Calculated properties

DFT (r2SCAN) run on Al6 Au1 Si4 Tb2 [R-3m, No. 166] finished: cell volume V (hexagonal axes) = 766.0 Å³, number of atoms in the cell = 39
r2SCAN+rVV10 run on I6 K1 Sb1 Sn1 [P312, No. 149] finished: volume of the conventional unit cell = 399.6 Å³, number of formula units Z = 1, volume per atom = 44.40 Å³
r2SCAN+U run on F6 Fe1 Mo1 [P4/m, No. 83] finished: cell volume V = 120.5 Å³, number of atoms in the cell = 8
CHGNet 0.3.0+D3(BJ) (machine-learned potential) run on W4S5Se3 [P3m1] finished: cell volume (12 atoms) = 221.9 Å³, volume per atom = 18.49 Å³
DFT (r2SCAN) run on Al3 Ge2 Mn1 Zr3 [P-62m, No. 189] finished: conventional cell volume (9 atoms) = 154.5 Å³
r2SCAN+rVV10 run on K6 Mn1 S12 Sb5 [C2, No. 5] finished: unit cell volume (Z = 2) = 1361 Å³, volume per atom = 28.35 Å³
DFT (r2SCAN) run on Fe1 Ir1 Nb1 Ni1 [P2/m, No. 10] finished: volume of the conventional unit cell = 53.57 Å³, number of atoms in the cell = 4, volume per atom = 13.39 Å³
MACE-MPA-0 (machine-learned potential) run on ZnLa2SiO6 [R-3] finished: volume of the conventional unit cell (hexagonal axes) = 347.8 Å³, number of formula units Z = 3
MACE-MPA-0 (machine-learned potential) run on ordered Hf0.5Ti0.5S2 [P-4m2, No. 115] finished: volume of the unit cell (6 atoms) = 115.2 Å³, volume per atom = 19.21 Å³
DFT (r2SCAN) run on Ga1 Nb6 Pt1 [Pm-3, No. 200] finished: conventional cell volume = 137.8 Å³, number of formula units Z = 1
DFT-PBE run on NiAs-type titanium monotelluride finished: volume of the conventional unit cell = 85.40 Å³, number of atoms in the cell = 4, volume per atom = 21.35 Å³
DFT-PBEsol run on Al1 In2 O6 Sc1 [R3, No. 146] finished: unit-cell volume (hexagonal axes) = 340.0 Å³, number of atoms in the cell = 30
DFT (r2SCAN) run on half-Heusler MgPdSb finished: unit cell volume = 249.5 Å³, number of atoms in the cell = 12, volume per atom = 20.79 Å³
DFT (r2SCAN) run on Ca1 Ge5 Th4 [I4/m, No. 87] finished: volume of the unit cell = 566.8 Å³, number of atoms in the cell = 20, volume per atom = 28.34 Å³
MACE-MPA-0 (machine-learned potential) run on Mg3 S2 Te2 Zn1 [C2, No. 5] finished: cell volume = 439.2 Å³, number of formula units Z = 2
DFT-PBEsol run on Pt3Ag7 [Pmm2] finished: unit cell volume = 160.2 Å³, number of atoms in the cell = 10